First-principles data

1. GaCa2Ge3 [Cm]: DFT-r2SCAN interband part of Im ε(ω) at a photon energy of 0.5 eV 52, interband part of Im ε(ω) at a photon energy of 0.75 eV 36, interband part of Im ε(ω) at a photon energy of 1 eV 25, interband part of Im ε(ω) at a photon energy of 1.25 eV 23, interband part of Im ε(ω) at a photon energy of 1.5 eV 26, interband part of Im ε(ω) at a photon energy of 2 eV 22
2. Y8P3S4 [C2/m]: DFT-r2SCAN interband part of Im ε(ω) at a photon energy of 0.5 eV 46, interband part of Im ε(ω) at a photon energy of 0.75 eV 39, interband part of Im ε(ω) at a photon energy of 1 eV 20, interband part of Im ε(ω) at a photon energy of 1.25 eV 16, interband part of Im ε(ω) at a photon energy of 1.5 eV 9.6, interband part of Im ε(ω) at a photon energy of 2 eV 4.0